DFT results

mTASK predicts that RbCoBiCl6 in P312 (spins ferromagnetic) has a highest spin moment of any atom of 2.783 Bohr magnetons.